Calculated properties

When SrYCu2 (space group P4/mmm, #123) is calculated with r2SCAN, the 400–700 nm absorption cross section per volume of a sphere in water in the small-particle limit is 27 μm²/μm³ and the 700–1350 nm absorption cross section per volume of a sphere in water in the small-particle limit is 9.3 μm²/μm³.

We ran HSE06 on the (100) surface of LaCo2P2 (space group P4/nmm) (4.0 Å film) (remark: doubtful) and found that its work function φ is 3.0 eV.

We ran r²SCAN+rVV10 on AgZn2AlTe4 (space group I-42m, #121) and found that its atomic volume is 29 Å³/atom.

When ordered K0.5Li1.5ThSe3 (space group C2/m, #12) is calculated with r²SCAN+rVV10 shifted to the HSE06 gap, the zero-frequency electronic refractive index is 2.39, the high-frequency dielectric constant is 5.71, the refractive index n (λ = 589 nm) is 2.56, the static electronic birefringence is 0.131, the birefringence at 589 nm is 0.161 and the direct absorption onset at α = 1 μm⁻¹ is 2.96 eV.

We ran r2SCAN on HfGaAl2 (space group I4/mmm) and found that its atomic volume is 17 Å³/atom.

We ran r2SCAN on Nb3Fe (space group Pm-3n, #223) and found that its DOS at E_F is 0.77 per eV per atom.

When La5V3O7Se6 (001) (space group Pmmn, #59) (top layer Se, then 2 La) is calculated with r2SCAN, the on-site magnetic moment μ of the outermost V atoms is 0.78 Bohr magnetons.

We ran r²SCANh on SnWO4 (space group P213) and found that its high-frequency dielectric constant is 3.87, its frequency of the lowest-lying optic mode at the zone centre is 49 cm-1 and its frequency of the highest optical mode at the Γ point (LO–TO splitting included) is 992 cm-1.

When La3GdZr4O14 (space group R-3m, #166) is calculated with r2SCAN, the E_above_hull is 6 meV atom⁻¹, the E_coh per atom is 7.35 eV per atom and the crystallographic density D_x is 6.21 g/cm3.

When titanium monosilicide (TiSi) (space group P4/mmm, #123) (on the lattice of TiAl) is calculated with rev-vdW-DF2, the wavenumber of the lowest-lying optical phonon at the Brillouin zone centre (negative if imaginary) is 140.0 cm-1.

We ran r2SCAN on Cu6ZnFe2Sn3S12 (112) (space group I-4, #82) (remark: perhaps lowered by a distortion) and found that its surface formation energy is 0.5 J/m2.

When Ga3SiCN3 (space group Pm) is calculated with r2SCAN, the max. phonon frequency is 894 cm-1, the highest Γ-point LO phonon wavenumber is 894 cm-1, the average phonon frequency ⟨ω⟩ is 469 cm-1, the Debye temperature θ_D from the average phonon frequency is 900 K, the widest phononic band gap is 26 cm-1 and the zero-point vibrational energy is 87.2 meV atom⁻¹.

When barium cobalt niobate (Ba3CoNb2O9) (space group P-3m1, #164) is calculated with r²SCAN+U, the Nb quadrupolar coupling constant C_Q (absolute value) is 6.13 MHz and the max. NQR freq. (Nb) is 1.02 MHz.

When CsZn2 (space group Imma, #74) (on the lattice of CsHg2) is calculated with TASK, the electronic density of states near the Fermi level (within about 0.2 eV) is 0.530 states/eV per atom.

We ran r2SCAN on Ag3(SO4)F (space group P-43m) (remark: without LO-TO splitting) and found that its highest Γ-point phonon frequency is 1053 cm-1.

We ran r2SCAN on FeNiRh6 (space group P4/mmm) and found that its DOS at E_F is 1.00 per eV per atom.

We ran r2SCAN on CuAg4Au5 (space group P4/mmm, #123) and found that its mean Bader atomic volume of copper is 10.9 Å^3, its mean Bader atomic volume of silver is 15.8 Å^3 and its mean Bader atomic volume of gold is 18.8 Å^3.

When Er4I5 (space group C2/m, #12) is calculated with r²SCAN+rVV10, the crystallographic density D_x is 7.24 g/cm3.

When KTl2UBr6 (space group R3, #146) is calculated with r²SCAN+U, the mean Bader atomic volume of potassium is 22.2 Å^3, the mean Bader atomic volume of thallium is 34.8 Å^3, the mean Bader atomic volume of uranium is 23.1 Å^3 and the mean Bader atomic volume of bromine is 43.7 Å^3.

We ran r2SCAN on F-terminated diamond (110) contacted by yttrium monosilicide and found that its γ_int is -9.72 J/m2.

When Cs2KMoBr6 (space group Fm-3m, #225) is calculated with r2SCAN, the isotropic Poisson ratio (VRH) is 0.299, the longitudinal acoustic velocity (polycrystalline average) is 2.678 km/s, the S-wave velocity of the polycrystalline material is 1.435 km/s and the Debye temperature from elastic constants is 143.0 K.

When C6H4N6O8Pb3 (space group C2/c, #15) is calculated with HSE06, the calculated band gap is 4.7 eV.

When Ti4C2Se (space group Cmcm, #63) is calculated with r2SCAN, the real part ε_1 of the complex permittivity for 633 nm light is 0.70 and the imaginary part of the dielectric function at 633 nm is 17.

When HoAu2In (space group Fm-3m, #225) is calculated with r2SCAN, the intensity reflection coefficient at 450 nm is 54 %, the intensity reflection coefficient at 550 nm is 77 %, the intensity reflection coefficient at 633 nm is 81 % and the intensity reflection coefficient at 650 nm is 82 %.